Calculated properties

WC predicts that Co4CuAg3 (P-6m2) (remark: another spin order may be lower) has a net moment of 6.57 μB/formula unit.
DFT (PBEsol) gives Ca2MgHg (Fm-3m) a net moment of 0.00 μB/formula unit.
DFT-LDA gives high-temperature hexagonal caesium copper trichloride (No. 194) a net moment of 0.00 μB/formula unit.
HSE06 hybrid DFT gives SrVO2 (C2/m) a net moment of 0.00 μB/formula unit.
r2SCAN meta-GGA predicts that CeFe2AsN (No. 63) has a net moment of 0.36 μB/formula unit.
DFT-LDA gives Sr3ZrFeRuO9 (No. 156) (remark: another spin order may be lower) a net moment of 3.93 μB/formula unit.
r2SCAN meta-GGA gives CdIn2SiAs4 (No. 121) a net moment of 0.00 μB/formula unit.
r2SCAN meta-GGA gives ScFe3Ge2 (No. 194) a net moment of 6.63 μB/formula unit.
PBE+U gives CdMnTe2 (No. 156) (remark: not the ground state) a net moment of 5.0 μB/formula unit.
SCAN gives IrCo2Al (No. 123) (remark: doubtful; another spin order may be lower) a net moment of 2.96 μB/formula unit.
r2SCAN meta-GGA gives HfZr2N4 (No. 166) a net moment of 0.00 μB/formula unit.
r²SCAN+rVV10 gives Ag2Mg3Te4 (P-43m) a net moment of 0.00 μB/formula unit.
r2SCAN meta-GGA predicts that Ca2Mn2N3H (Cmcm) has a net moment of 0.00 μB/formula unit.
r²SCAN+rVV10 gives SrAg2SnTe4 (No. 121) a net moment of 0.00 μB/formula unit.
r2SCAN meta-GGA gives PrRh2H7 (No. 65) (remark: 4f moments left out) a net moment of 0.00 μB/formula unit.
r2SCAN meta-GGA predicts that DyPtIn (No. 189) (remark: 4f moments left out) has a net moment of 0.00 μB/formula unit.